Calculated properties

formula  symmetry  functional  cell volume V [Å³]  number of formula units Z  volume per atom [Å³]
Cu2AuGa2  C2/m  DFT-r2SCAN  301.6  4  15.08